DFT results

r2SCAN gives CrSbTe (P213) a Curie temperature of 286 K, a mean-field ordering temperature of 377 K, a paramagnetic Curie–Weiss temperature of 377 K, a width of the magnon spectrum of 94 meV, a quadratic spin-wave dispersion coefficient of 206 meV Å² and an exchange stiffness constant Aex of 3.3 pJ/m.
r²SCAN+U gives Bi1 Ni1 O6 Sr2 (I4/m) a Curie temperature of 38 K, a mean-field ordering temperature of 54 K, a paramagnetic Curie–Weiss temperature of 54 K, a width of the magnon spectrum of 44 meV, a quadratic spin-wave dispersion coefficient of 118 meV Å² and an exchange stiffness constant Aex of 0.37 pJ/m.
r²SCAN+U+rVV10 gives Rb2VIBr5 (Imm2) a Curie temperature of 2.7 K, a mean-field ordering temperature of 3.5 K, a paramagnetic Curie–Weiss temperature of 3.5 K, a width of the magnon spectrum of 3.7 meV, a quadratic spin-wave dispersion coefficient of 16 meV Å² and an exchange stiffness constant Aex of 0.02 pJ/m.
r2SCAN predicts that La8 S1 Sn5 (I-4) has a Curie temperature of 48 K, a mean-field ordering temperature of 54 K, a paramagnetic Curie–Weiss temperature of 54 K and a width of the magnon spectrum of 200 meV.